First-principles data

compound & space group & system & method & calculated band gap [eV] & lab value \\
\hline
La-Y-Co compound LaYCo & Immm, orthorhombic & - & r²SCAN & 0.0 & - \\
Al$_{2}$GeS & I-42d, tetragonal & - & HSE & 1.8 & - \\
lanthanum lead iodide (La$_{2}$PbI$_{2}$) & R-3m, rhombohedral & - & vdW-DF3-opt1 & 0.2 & - \\
barium nickel iridium oxide (Ba$_{2}$NiIr$_{3}$O$_{12}$) & C2/m, monoclinic & - & HSE & 0.0 & - \\
calcium vanadium oxide (Ca$_{10}$V$_{6}$O$_{25}$) & P-6, hexagonal & - & HSE & 3.8 & - \\
rubidium palladium molybdenum sulfide (Rb$_{2}$PdMoS$_{4}$) & Fddd, orthorhombic & - & HSE & 1.3 & - \\
Ca3N2 & P-3m1 & +2.4% biaxial strain in the (10-10) plane & HSE & 2.5 & unstrained Ca3N2 (α, anti-bixbyite, Ia-3): band gap 1.55 eV \\
(100)-oriented Zn$_{2}$Ge$_{3}$O$_{8}$ surface & C2/m, monoclinic & thickness t = 4.8 Å & HSE & 4.7 & - \\
Al$_{3}$BN$_{4}$ & P-43m, cubic & - & HSE & 4.6 & - \\
C14H19NO3S & P-1 & - & HSE & 4.9 & - \\
Fr2ThBr6 & Fm-3m & - & HSE & 5.3 & - \\
barium iron indium oxide (BaFe$_{4}$InO$_{7}$) & P2$_{1}$, monoclinic & - & HSE & 1.6 & - \\